r2SCAN gives MgIrSb (F-43m) a computed band gap in the presence of spin-orbit coupling of 0.00 eV. r2SCAN gives Pr2AuP3 (Pnma) (remark: 4f levels left out) a computed band gap in the presence of spin-orbit coupling of 0.00 eV. HSE06 gives SrWO₂N (P1, No. 1) a computed band gap in the presence of spin-orbit coupling of 0.00 eV. r2SCAN predicts that Sc3IrAl3Ge2 (P-62m) has a computed band gap in the presence of spin-orbit coupling of 0.00 eV. HSE06 gives NiPd₂Te₄ (C2/m, No. 12) a computed band gap in the presence of spin-orbit coupling of 0.00 eV. HSE06 gives BaMo₆Te₈ (R3̄, No. 148) a computed band gap in the presence of spin-orbit coupling of 0.00 eV. r²SCANh predicts that Ag₁₅CuGa₈B₈O₃₂ (C2, No. 5) has a computed band gap in the presence of spin-orbit coupling of 1.46 eV, a volumetric mass density of 6.63 g/cc and a signed distance to the hull of all other phases (positive above) of 93 meV per atom. r2SCAN predicts that LaPtAl3 (I4mm) has a computed band gap in the presence of spin-orbit coupling of 0.00 eV.